Simulation summary

HSEsol run on MnCo₂Sn in P4/mmm, tetragonal (remark: doubtful) finished: volume of the unit cell = 54.71 Å³, number of formula units Z = 1
r2SCAN+D3(BJ)-ATM run on ordered Mg₀.₈Zn₀.₂In in P1̄, triclinic finished: volume of the unit cell (10 atoms) = 218.8 Å³, volume per atom = 21.88 Å³
r2SCAN run on YIr₄B₄ in P4₂/n, tetragonal finished: volume of the unit cell (Z = 2) = 229.0 Å³
SG4 run on ZrPtSi₂ in R3̄m, rhombohedral finished: volume of the unit cell (hexagonal axes, Z = 3) = 192.3 Å³, volume per atom = 16.02 Å³
optB86b-vdW run on HfTiTa₂Si₈ in P2, monoclinic finished: volume of the unit cell = 178.1 Å³, number of atoms in the cell = 12
revTPSS run on braunite (Mn₇SiO₁₂) finished: volume of the unit cell (Z = 8) = 1670 Å³
r2SCAN+SOC run on BaPtP in P-6m2 finished: volume of the unit cell (Z = 1) = 72.55 Å³, volume per atom = 24.18 Å³
HSE06 run on Mg6Zn3HgS2Te8 in Cm finished: volume of the unit cell = 1213 Å³, number of atoms in the cell = 40, volume per atom = 30.32 Å³
r2SCAN+rVV10 run on Tl₄TeO₅ in I4/m, tetragonal finished: volume of the unit cell = 357.8 Å³, number of atoms in the cell = 20
r2SCAN run on Sr₂OF₂ in P3̄m1, trigonal finished: volume of the unit cell = 82.75 Å³, number of atoms in the cell = 5
SevenNet-l3i5 (machine-learned potential) run on Sc₄RhAu₂Ag in R3̄m, rhombohedral finished: volume of the unit cell (hexagonal axes) = 462.0 Å³, number of formula units Z = 3
HSE06 run on CsCuO₂ in Cmcm, orthorhombic finished: volume of the unit cell = 354.2 Å³, number of formula units Z = 4
PBE run on TlPd₃O₄ in Fm3̄m, cubic finished: volume of the unit cell = 917.8 Å³, number of atoms in the cell = 64
r2SCAN run on Sr₃RhO₅ in C2/c, monoclinic finished: volume of the unit cell = 1561 Å³, number of formula units Z = 12, volume per atom = 14.45 Å³
PBEsol run on Rb2KAt3 in P-3m1 finished: volume of the unit cell = 300.8 Å³, number of formula units Z = 1
r2SCAN+U run on ZnFeP2O7 in P-1 finished: volume of the unit cell = 254.3 Å³, number of atoms in the cell = 22
PET-OMAD-S (machine-learned potential) run on pentatungsten trisilicide in I4/mcm, tetragonal finished: volume of the unit cell (Z = 4) = 454.6 Å³
r2SCAN run on CaLaON in P4/mmm finished: volume of the unit cell (4 atoms) = 66.48 Å³
PBEsol run on RbOs₂O₆ beta-pyrochlore finished: volume of the unit cell (Z = 8) = 1032 Å³, volume per atom = 14.34 Å³
vdW-DF2 run on La₃AuZn₂ in P4/mmm, tetragonal finished: volume of the unit cell = 175.9 Å³, number of formula units Z = 1
rev-vdW-DF2 run on BaAsSi in P-6m2 finished: volume of the unit cell (Z = 1) = 84.98 Å³
r2SCAN+D4 run on YBiO₂Cl₂ in P4/nmm, tetragonal finished: volume of the unit cell = 212.6 Å³, number of formula units Z = 2
WC run on Ga in Pa-3 finished: volume of the unit cell = 147.9 Å³, number of atoms in the cell = 8
r2SCAN run on ScPtCu in I4mm, tetragonal finished: volume of the unit cell = 95.98 Å³, number of formula units Z = 2, volume per atom = 16.00 Å³
r2SCAN run on AlIn₃N₄ in P4̄3m, cubic finished: volume of the unit cell = 113.0 Å³, number of formula units Z = 1
r2SCAN run on Na₂HgBr₄ in Cmmm, orthorhombic finished: volume of the unit cell = 414.2 Å³, number of atoms in the cell = 14, volume per atom = 29.58 Å³
LDA run on Ta₅Mo₂ in R3̄m, rhombohedral finished: volume of the unit cell (hexagonal axes, 21 atoms) = 348.1 Å³
PBEsol run on AlTaO4 in Cmmm finished: volume of the unit cell (12 atoms) = 124.2 Å³
r2SCAN run on ordered Ba₀.₅Sr₀.₂₅Ca₀.₂₅ in R3m, rhombohedral finished: volume of the unit cell (hexagonal axes) = 684.5 Å³, number of atoms in the cell = 12
PBEsol run on AgYTe₂ in I4̄2d, tetragonal finished: volume of the unit cell = 569.1 Å³, number of atoms in the cell = 16, volume per atom = 35.57 Å³
vdW-DF-C09 run on BaHfTa₂O₈ in P3̄m1, trigonal finished: volume of the unit cell = 214.5 Å³, number of formula units Z = 1
PBEsol run on Pt2CuGa in Fm-3m finished: volume of the unit cell = 220.3 Å³, number of formula units Z = 4, volume per atom = 13.77 Å³